Compound	Symmetry	Functional	Remark	Result
Al4As3P	P-43m, cubic	GFN1-xTB (tight binding)	-	cell volume V (8 atoms) 172.4 Å³
Mo2BaN4	P6_322, hexagonal	r²SCAN	-	cell volume V (14 atoms) 250.5 Å³; volume per atom 17.89 Å³
In6Co4Ca	I-42m, tetragonal	r²SCAN	-	cell volume V 437.0 Å³; number of formula units Z 2
NiCo5Ir2Ge4	Fmm2, orthorhombic	r²SCAN	doubtful	cell volume V (Z = 4) 619.6 Å³
Sc2MnPdC	P4/mmm	r²SCAN	-	cell volume V (Z = 1) 78.20 Å³
IrNdAsH	P4/nmm, tetragonal	r²SCAN	-	cell volume V (Z = 2) 129.5 Å³; volume per atom 16.19 Å³
Zn5Pd	Cmmm, orthorhombic	PET-MAD-S 1.6 (machine-learned potential)	-	cell volume V (Z = 2) 167.8 Å³
GaAlFe4B4	C2/m, monoclinic	SevenNet-l3i5 (machine-learned potential)	-	cell volume V (20 atoms) 190.7 Å³
Sr2O2F2	C2/m, monoclinic	r²SCAN	-	cell volume V 361.2 Å³; number of atoms in the cell 24
HfCoP	P21/m	r²SCAN	-	cell volume V 241.7 Å³; number of atoms in the cell 18
Li3Co2P3O11	P1, triclinic	r²SCAN+U	-	cell volume V 229.7 Å³; number of atoms in the cell 19; volume per atom 12.09 Å³
Mg2Si2P3Bi	C2, monoclinic	GGA-PBEsol	-	cell volume V 368.0 Å³; number of atoms in the cell 16
proustite (silver orthothioarsenite)	-	r²SCAN+rVV10	-	cell volume V (hexagonal axes) 877.0 Å³; number of formula units Z 6
Pt2Mo	I4/mmm, tetragonal	EAM (force field)	-	cell volume V 91.91 Å³; number of atoms in the cell 6
Cu2AgNi	I4/mmm, tetragonal	r²SCAN	-	cell volume V (8 atoms) 100.7 Å³; volume per atom 12.59 Å³
Ga2ZnGeAsP3	Cmc2_1, orthorhombic	r²SCAN	-	cell volume V 661.8 Å³; number of atoms in the cell 32; volume per atom 20.68 Å³